Ti3LiO6 (Cm) was studied in r2SCAN+U shifted to the HSE06 gap, where its calculated blueshift of the absorption onset from the bandgap equals 0.27 eV, its direct absorption edge (α = 10 μm⁻¹) equals 1.84 eV, its α at 589 nm (direct transitions only) equals 5.9 per μm and its maximum theoretical PV efficiency for a 0.5-micrometer-thick absorber (direct absorption only) equals 24.4 %.
C12H19BO3 (P-1) was studied in r2SCAN+rVV10, where its formation energy relative to the convex hull equals 122 meV atom⁻¹, its cohesive energy of the solid equals 4.69 eV per atom and its density ρ equals 1.28 g cm⁻³.